Simulation summary

When Hf2Zr2Al3 (#191) is calculated with BLYP, the volume of the conventional unit cell is 142.1 Å³, the number of atoms in the cell is 7 and the volume per atom is 20.30 Å³.

We ran r²SCAN+rVV10 on Sc2O2(SO4) (#15) and found that its volume of the conventional unit cell is 362.9 Å³ and its number of formula units Z is 4.

We ran r²SCAN on Sr2PtN2 (#139) and found that its cell volume is 190.8 Å³, its number of formula units Z is 2 and its volume per atom is 19.08 Å³.

When PbSnSTe (#123) is calculated with PW91, the cell volume V (4 atoms) is 122.5 Å³.

We ran HSE on Ru2NiGa (#123) and found that its cell volume (Z = 1) is 50.51 Å³ and its volume per atom is 12.63 Å³.

We ran r²SCAN+rVV10 on C14H14BrNO5 (P21) and found that its cell volume V (Z = 2) is 681.1 Å³.

When LaPt5 (#191) is calculated with SevenNet-l3i5 (machine-learned potential), the unit-cell volume is 114.7 Å³ and the number of atoms in the cell is 6.

We ran GGA-PBE on Tl2SrSiS4 (#40) and found that its cell volume is 861.8 Å³, its number of atoms in the cell is 32 and its volume per atom is 26.93 Å³.

We ran MACE-MPA-0+D3(BJ) (machine-learned potential) on ordered BiAsSe2Te0.5S0.5 (#10) and found that its conventional cell volume (20 atoms) is 532.3 Å³ and its volume per atom is 26.61 Å³.

We ran GGA-PBEsol on Au3Sb (#25) and found that its cell volume V is 76.55 Å³ and its number of atoms in the cell is 4.

When Rh2CoAl3 (#123) is calculated with r²SCAN, the cell volume V (6 atoms) is 75.74 Å³.

We ran r²SCAN on CaAl2Si2 (P-3m1) and found that its conventional cell volume (5 atoms) is 105.0 Å³.

We ran GGA-PBEsol on GeSiO4 (P21) and found that its unit cell volume (12 atoms) is 177.2 Å³.

When Mg3CoSi2O8 (#26) is calculated with SevenNet-l3i5 (machine-learned potential), the unit cell volume (28 atoms) is 301.0 Å³.

We ran r²SCAN+rVV10 on ZnGaSe2 (Pmn21) and found that its cell volume (Z = 12) is 1129 Å³.

We ran PET-OMat-S (machine-learned potential) on Ca2MgNSb (#123) and found that its unit-cell volume is 105.1 Å³, its number of atoms in the cell is 5 and its volume per atom is 21.02 Å³.